Within the study of a defect (r2SCAN+rVV10, against HSE06's band edges), Hg replacing Si (Hg_Si) in Ge₄SiSe₆ (Cc) is found to have a formation energy of the defect with the Fermi level at mid-gap, under growth conditions that favour it of 0.15 eV.